First-principles data

## γ-CuI
GFN1-xTB (tight binding) results
unit cell volume (8 atoms): 237.4 Å³

## triclinic HgNa$_2$RbF$_8$ (P-1, #2)
r2SCAN results
volume of the unit cell (12 atoms): 198.2 Å³

## LaCoPb2Si (Fmm2)
MACE-MPA-0 (machine-learned potential) results
volume of the conventional unit cell (Z = 4): 475.7 Å³
volume per atom: 23.79 Å³

## Ta2AuAl (I4/mmm)
rSCAN results
unit cell volume: 134.2 Å³
number of formula units Z: 2